Computed values

DFT (r2SCAN) gives Sm3Ru2Ge4 [C2/m] a phonon-limited resistivity at 300 K of 67.0 μΩ cm.

DFT (r2SCAN) gives Ag2Au3 [I4/mmm] a phonon-limited resistivity at 300 K of 3.1 μΩ cm.

DFT (PBEsol) gives intermetallic Mg4Ag3In [P4/mmm] a phonon-limited resistivity at 300 K of 7.4 μΩ cm.

DFT (PBEsol) gives the magnesium titanium aluminum boride Mg2TiAlB8 [P6/mmm] a phonon-limited resistivity at 300 K of 7.9 μΩ cm.

DFT (r2SCAN) predicts that the hafnium titanium nitride Hf2TiN [Immm] has a phonon-limited resistivity at 300 K of 28.0 μΩ cm.

DFT (r2SCAN) gives intermetallic Ba4CaMg3 [Pmmm] a phonon-limited resistivity at 300 K of 80.0 μΩ cm.

DFT (PBEsol) predicts that ordered Ta1.5Nb0.5W [Cmm2] has a phonon-limited resistivity at 300 K of 13.5 μΩ cm.

DFT (PBEsol) gives the tantalum vanadium silicide Ta2VSi6 [C222] a phonon-limited resistivity at 300 K of 37.1 μΩ cm.